Computed values

formula  symmetry  system  theory  defect formation energy with EF halfway between the VBM and CBM [eV]
orthorhombic YMgInS₄  No. 74  tin incorporated on the indium sublattice, under the most favorable growth conditions for the defect  r2SCAN with HSE06 band edges  -0.36